Q: What does r²SCAN give for the (111) surface of Co13Ga3 in Amm2 (ending in Co6Ga2 over Co7Ga and, on the other side, ending in Co7Ga over Co6Ga2)?
A: The avg. surface energy γs is 1.97 J m-2 and the average isotropic surface stress (positive = tensile) is 3.2 N/m.

Q: What does r²SCAN give for Mg₂PdF₈ in C2/m?
A: The hull distance is 70 meV per atom, the cohesive energy (E_coh) is 4.01 eV/atom and the density ρ is 4.01 g/cm3.

Q: What does r²SCAN give for Co₆AlSi in P4/mmm?
A: The mean Bader effective charge QB of Co is -0.37 e, the mean Bader effective charge QB of Al is 1.96 e and the mean Bader effective charge QB of Si is 0.23 e.

Task: estimate the PET-OMat-S (machine-learned potential) result for BaSO₄ (barium sulphate) in I4₁/amd.
Answer: lowest zone-center optical phonon frequency (negative if imaginary) 69.02 cm^-1

Q: What does r²SCAN with HSE06 band edges give for P_S in vysotskite (palladium(II) sulfide) in P4₂/m (growth conditions giving the lowest defect formation energy)?
A: The formation energy (EF = Eg/2) is 0.85 eV.

Task: estimate the r²SCAN result for TiV₂Ga in Ama2.
Answer: bulk resistivity times mean free path along the axis where the product is largest 28.2 ×10⁻¹⁶ Ω m²

Q: What does LDA give for K₆Hg₃O in C2/m?
A: The cell volume per atom is 33 Å³/atom.

Q: What does r²SCAN give for TaRuRhAl in F-43m?
A: The saturation magnetization is 0.14 T and the spin polarization at the Fermi level is 31 %.